First-principles data

When cubic BeSe(110) on hexagonal WSe$_2$(0001), coincidence cell 2 is calculated with r²SCAN+rVV10, the ideal work of separation is 0.239 J m⁻², the shortest film–substrate distance is 3.61 Å and the interfacial dipole is -0.0546 eV.